Simulation summary

| Formula | Space group | Method | Cell volume (hexagonal axes) [Å³] | Number of atoms in the cell | Volume per atom [Å³] |
|---|---|---|---|---|---|
| rhombohedral MnPb4Se5 | R-3m | r²SCAN+rVV10 | 810.3 | 30 | 27.01 |